Formula	Symmetry	System	Functional	Remark	Result
AgYBaS3	Cmcm, No. 63	-	r²SCAN	-	elastic constant (C11) 114 GPa; elastic constant (C12) 36.6 GPa; elastic constant (C13) 28.2 GPa; elastic constant (C22) 84.1 GPa; elastic constant (C23) 30.1 GPa; elastic constant (C33) 108 GPa
CuBa2O3	Immm, No. 71	-	r²SCAN	-	bulk modulus 91 GPa
Nb2FeO6	C2/m, No. 12	(010)-oriented surface, 5.6 Å film	HSEsol	-	surface ionization energy 5.11 eV
Sc4GaCBi	Cmcm, No. 63	-	r²SCAN	-	permittivity at 633 nm (ε1) 2.7; permittivity at 633 nm (ε2) 14
Ga2RuTi2	P4/mbm, No. 127	-	r²SCAN	-	colour CIELAB (L*) 80; colour CIELAB (a*) 0.00; colour CIELAB (b*) -1; colour CIELAB (C*) 1
AlNb4C2As	P-6m2, No. 187	-	MACE-MPA-0 (machine-learned potential)	-	volume 14.7 Å³ per atom
TmHo2CeN4	P2/m, No. 10	-	r²SCAN	-	nearest neighbours (Ho–N) 2.43 Å; nearest neighbours (Tm–N) 2.43 Å; nearest neighbours (Ce–N) 2.45 Å
V2SiTe4	P21/c, No. 14	-	HSE	-	computed band gap 1.20 eV
Fe11Si5	Pm-3m, No. 221	-	r²SCAN	-	log moment slope with log volume 1.61; hydrostatic bulk modulus 234 GPa
SnIn3Pd12	P4/mmm, No. 123	-	r²SCAN	-	reflectance (450 nm) 61 %; reflectance (550 nm) 65 %; reflectance (633 nm) 68 %; reflectance (650 nm) 68 %
UCsCl5	C2/c, No. 15	-	r²SCAN+U shifted to the HSE06 gap	-	refractive index at 589 nm (at 14° from c) 1.69; refractive index at 589 nm (at 39° from a) 1.74; refractive index at 589 nm (along b) 1.75
Heusler SnMnPd2	-	-	r²SCAN	-	absorption of a small sphere in water (400 to 700 nm) 25 μm²/μm³; absorption of a small sphere in water (700 to 1350 nm) 7.2 μm²/μm³
Ag2Pd2Ca7	Imm2, No. 44	-	r²SCAN	-	field gradient Vzz (Pd) 3.75 ×10²¹ V/m²; field gradient's asymmetry (Pd) 0.96; quadrupole coupling size (Pd) 59.8 MHz; highest NQR line (Pd) 15.9 MHz
W3Sc2O12	P2/c, No. 13	-	HSE	-	computed band gap 4.86 eV
chalcopyrite CdSiAs2	I-42d	electrons	r²SCAN with spin–orbit coupling	-	Seebeck coefficient at 300 K (doping 1e+18 per cm³) -181 μV/K; Seebeck coefficient at 300 K (doping 1e+19 per cm³) -57 μV/K; Seebeck coefficient at 300 K (doping 1e+20 per cm³) -62 μV/K
Y3As2Se	P-3m1, No. 164	-	r²SCAN	-	resistivity times mean free path along worst axis 37.7 ×10⁻¹⁶ Ω m²
Ti2N	R-3m, No. 166	-	GGA-PBEsol	-	lowest optical phonon at the zone centre (negative if imaginary) 234.5 cm⁻¹
Ca2SrSiCl2	Immm, No. 71	on the lattice of SrPb2SiCl2	r²SCAN+rVV10	without LO-TO splitting	highest zone-center phonon 294 cm⁻¹
β-SeO2	-	(010)-oriented surface, top layer O, then SeO, from the bulk band edges	r²SCAN+rVV10	-	surface ionization energy 8.66 eV
VMnBiO5	P-1, No. 2	-	r²SCAN+U	-	field gradient Vzz (Bi) -80.9 ×10²¹ V/m²; field gradient's asymmetry (Bi) 0.09; quadrupole coupling size (Bi) 825 MHz; highest NQR line (Bi) 137 MHz; field gradient Vzz (V) -1.46 ×10²¹ V/m²; field gradient's asymmetry (V) 0.51
AgPt3Ni2	P4/mmm, No. 123	-	r²SCAN	-	mean interband ε2 from 800 to 2500 nm 50
Ti2MnTe6	P-3m1, No. 164	-	r²SCAN+rVV10	-	bulk modulus 30 GPa
InAu2Ba	P63/mmc, No. 194	-	r²SCAN	-	permittivity at 633 nm (ε1) -5.1; permittivity at 633 nm (ε2) 9.0
Sc2OSe2	C2/m, No. 12	-	HSE06 with spin–orbit coupling	-	undoped Seebeck coefficient with scattering by density of states (900 K) 345 μV/K
Ti2Al2PbO8	P-3, No. 147	-	r²SCAN	-	electron density of states mass 11 m_e; effective density of conduction states at 300 K 9.3e+20 per cm³; distance to the next conduction band 0.00 eV; hole mass 7.4 m_e; hole density of states mass 8.1 m_e; effective density of valence states at 300 K 5.7e+20 per cm³
ZrSr4N4	P-1, No. 2	-	r²SCAN	-	bulk over shear modulus 2.41; longitudinal sound speed 4.95 km/s; transverse sound speed 2.56 km/s; mean sound speed 2.86 km/s; Debye temperature 315 K; minimum lattice thermal conductivity 0.77 W/(m K)
MoNb5	Cmmm, No. 65	-	r²SCAN	-	lowest optical phonon at the zone centre (negative if imaginary) 115.8 cm⁻¹
In2AsP	P-4m2, No. 115	-	r²SCAN+rVV10	-	field gradient Vzz (In) -0.75 ×10²¹ V/m²; field gradient's asymmetry (In) 0.81; quadrupole coupling size (In) 14.0 MHz; highest NQR line (In) 2.21 MHz; field gradient Vzz (As) 1.33 ×10²¹ V/m²; field gradient's asymmetry (As) 0.00
PtRuLa3	P21/c, No. 14	-	r²SCAN	-	formation energy -0.67 eV per atom
C9H8N4	P21, No. 4	-	r²SCAN+rVV10	-	electron effective mass 11.00 electron masses
AuY2	Pnma, No. 62	-	PBEsol with spin–orbit coupling	-	electron phonon coupling lambda 0.45; three lowest branches share of lambda 14 %; superconducting temperature 0.43 K; superconducting temperature anisotropic 0.52 K; superconducting temperature by McMillan's formula 0.51 K; superconducting temperature by Allen and Dynes formula 0.52 K
PuK3O4	Cmmm, No. 65	-	r²SCAN+U	-	mean Bader basin volume (K) 19.8 Å³; mean Bader basin volume (Pu) 15.7 Å³; mean Bader basin volume (O) 16.5 Å³